Within r2SCAN, a (0001)-oriented rhombohedral GdSn₄Ti₆ surface (R3̄m) (3 Ti termination above Sn and, on the other side, GdSn₂ termination above 3 Ti) is found to have a mean surface energy γ of 1.40 J m⁻² and a half the trace of the mean surface stress tensor (tensile positive) of 1.4 N/m.